[r2SCAN+rVV10] BeMgSe2 [I-42d]: lattice thermal conductivity in its best direction at 300 K by the Boltzmann equation in r2SCAN = 19.42 W/(m K)
[r2SCAN meta-GGA] MgBe2Se3 [Cmc21], temperature: 300: lattice thermal conductivity in its best direction at 300 K by the Boltzmann equation in r2SCAN = 20.87 W/(m K), mean lattice thermal conductivity with one isotope of each element at 300 K by the Boltzmann equation in r2SCAN = 22.34 W/(m K), share of the heat-carrying phonons' scattering that is by four-phonon collisions at 300 K by the Boltzmann equation in r2SCAN = 6.5 %, free path beyond which half of the heat is carried at 300 K by the Boltzmann equation in r2SCAN = 181.9 nm, lattice thermal conductivity along a at 300 K by the Boltzmann equation in r2SCAN = 18.26 W/(m K), lattice thermal conductivity along b at 300 K by the Boltzmann equation in r2SCAN = 20.83 W/(m K)